Calculated properties

We ran r2SCAN on LaSc₃S₆ (space group P2₁/m, No. 11) and found that its EFG tensor eigenvalue Vzz for La is -4.02 ×10²¹ V/m², its electric field gradient asymmetry η at the lanthanum nucleus is 0.03, its magnitude of e²qQ/h at the La site is 20.0 MHz and its frequency of the uppermost La NQR line is 4.29 MHz.

When LaTeF (space group P6̄m2, No. 187) is calculated with LDA, the formation energy is -2.88 eV/atom.

When BaAl4O7 (space group Pmn21) is calculated with r2SCAN, the frequency of the most intense IR-active phonon is 877 1/cm, the intensity of the strongest infrared line is 1079 km/mol, the total infrared absorption intensity is 7383 km/mol and the largest ωLO among the polar modes is 979 1/cm.

When LaRh₂B₂ (space group Fddd, No. 70) is calculated with r2SCAN (remark: metallic, and in good metals electrons carry most of the heat), the K/μ is 3.42, the longitudinal sound velocity vL is 5.44 km/s, the sound velocity vT (shear mode) is 2.49 km/s, the average elastic wave velocity vm is 2.81 km/s, the Debye temperature is 338 K and the lower limit of lattice thermal conductivity is 0.95 W/m-K.